Calculated properties

According to r²SCAN with spin–orbit coupling, holes in Ag3Sn2Ge3P6 (space group I-43m) (remark: The undoped crystal's own electrons and holes change the coefficient by 10 μV/K or more up to 10¹⁸ per cm³ at 300 K, up to 10²⁰ at 600 K and up to 10²⁰ at 900 K, and the second set's often at heavier doping and lower temperature too. Those values, of which some even have their sign reversed, hang on the gap, and on giving electrons and holes the same relaxation time. r2SCAN usually makes a gap too narrow. HSE06 gives these bands a gap of 0.49 eV) has a peak thermoelectric power factor per relaxation time at room temperature of 23 ×10¹⁰ W/(m K² s), a peak thermoelectric power factor per relaxation time at 600 K of 33 ×10¹⁰ W/(m K² s) and a peak thermoelectric power factor per relaxation time at 900 K of 34 ×10¹⁰ W/(m K² s). At the r²SCAN with spin–orbit coupling level, holes in monoclinic S1 Se2 Zr1 (space group P21/m) (remark: The undoped crystal's own electrons and holes change the coefficient by 10 μV/K or more up to 10¹⁸ per cm³ at 600 K and up to 10¹⁹ at 900 K, and the second set's often at heavier doping and lower temperature too. Those values, of which some even have their sign reversed, hang on the gap, and on giving electrons and holes the same relaxation time. r2SCAN usually makes a gap too narrow. HSE06 gives these bands a gap of 1.25 eV) shows a peak thermoelectric power factor per relaxation time at room temperature of 14 ×10¹⁰ W/(m K² s), a peak thermoelectric power factor per relaxation time at 600 K of 36 ×10¹⁰ W/(m K² s) and a peak thermoelectric power factor per relaxation time at 900 K of 55 ×10¹⁰ W/(m K² s). According to HSE06 with spin–orbit coupling, holes in orthorhombic LaTaO4 (lanthanum orthotantalate) (space group Pbca) has a peak thermoelectric power factor per relaxation time at room temperature of 16 ×10¹⁰ W/(m K² s), a peak thermoelectric power factor per relaxation time at 600 K of 32 ×10¹⁰ W/(m K² s) and a peak thermoelectric power factor per relaxation time at 900 K of 37 ×10¹⁰ W/(m K² s). According to r²SCAN with spin–orbit coupling, mobile electrons in tetragonal Ba4 O1 Rb1 Sb3 (space group I4/mcm) (remark: The undoped crystal's own electrons and holes change the coefficient by 10 μV/K or more up to 10¹⁸ per cm³ at 900 K, and the second set's often at heavier doping and lower temperature too. Those values hang on the gap, and on giving electrons and holes the same relaxation time. r2SCAN usually makes a gap too narrow. HSE06 gives these bands a gap of 1.51 eV) has a peak thermoelectric power factor per relaxation time at room temperature of 41 ×10¹⁰ W/(m K² s), a peak thermoelectric power factor per relaxation time at 600 K of 53 ×10¹⁰ W/(m K² s) and a peak thermoelectric power factor per relaxation time at 900 K of 58 ×10¹⁰ W/(m K² s). According to HSE06 with spin–orbit coupling, holes in LaBiO3 (space group R-3) has a peak thermoelectric power factor per relaxation time at room temperature of 9.7 ×10¹⁰ W/(m K² s), a peak thermoelectric power factor per relaxation time at 600 K of 15 ×10¹⁰ W/(m K² s) and a peak thermoelectric power factor per relaxation time at 900 K of 17 ×10¹⁰ W/(m K² s). At the r²SCAN with spin–orbit coupling level, electrons in ZnInAlTe3Se (space group P1) shows a max. power factor/τ (Seebeck magnitude ≥ 100 μV/K, T = 300 K) of 6.8 ×10¹⁰ W/(m K² s). At the r²SCAN with spin–orbit coupling level, electrons in Ca3C3Se (space group P-6m2) shows a peak thermoelectric power factor per relaxation time at room temperature of 26 ×10¹⁰ W/(m K² s), a peak thermoelectric power factor per relaxation time at 600 K of 48 ×10¹⁰ W/(m K² s) and a peak thermoelectric power factor per relaxation time at 900 K of 59 ×10¹⁰ W/(m K² s). At the HSE06 with spin–orbit coupling level, electrons in Ca2BiGaO6 (space group P21/c) shows a peak thermoelectric power factor per relaxation time at room temperature of 2.9 ×10¹⁰ W/(m K² s), a peak thermoelectric power factor per relaxation time at 600 K of 8.2 ×10¹⁰ W/(m K² s) and a peak thermoelectric power factor per relaxation time at 900 K of 15 ×10¹⁰ W/(m K² s).